When Ge2C3 in Imm2 is calculated with rev-vdW-DF2, the unit-cell volume (20 atoms) is 224.0 Å³.

We ran r2SCAN+U on KCrF6 in R-3 and found that its unit-cell volume (hexagonal axes, 24 atoms) is 330.0 Å³.